Calculated properties

cubic K₃BiS₄ in #217 / r2SCAN+rVV10 / volume of the conventional unit cell: 451.8 Å³ / number of formula units Z: 2
cubic Sr₂MnHfO₆ in #225 / r2SCAN+U / volume of the conventional unit cell: 491.6 Å³ / number of formula units Z: 4 / volume per atom: 12.29 Å³
trigonal YBr in #164 / rVV10 / volume of the unit cell: 122.8 Å³ / number of formula units Z: 2
NaBaP3O9 in P212121 / BEEF-vdW / volume of the conventional unit cell (56 atoms): 827.1 Å³